DFT results

[r²SCAN] CuScSnS4 in Imma, #74, temp. 300 K: median MFP of heat-carrying phonons = 120 nm, median v_g (heat carriers) = 2.7 km/s, median lifetime of the phonons responsible for heat conduction = 32 ps
[r2SCAN+rVV10] MnPSe3 in R-3, at 600 K: median MFP of heat-carrying phonons = 18 nm, median v_g (heat carriers) = 2.3 km/s, median lifetime of the phonons responsible for heat conduction = 6.2 ps
[r2SCAN+U] Ba4NiSbO8 in Cmmm, at 600 K: median MFP of heat-carrying phonons = 17 nm, median v_g (heat carriers) = 2.6 km/s, median lifetime of the phonons responsible for heat conduction = 6.1 ps
[r2SCAN+U] PbNi(SeO3)2 in Cmc2_1, #36, temp. 300 K: median MFP of heat-carrying phonons = 5.6 nm, median v_g (heat carriers) = 1.7 km/s, median lifetime of the phonons responsible for heat conduction = 3.6 ps